Within r2SCAN+U, Ni₃CuK₄F₁₂ in Im3̄m is found to have a copper site moment of -0.77 Bohr magnetons.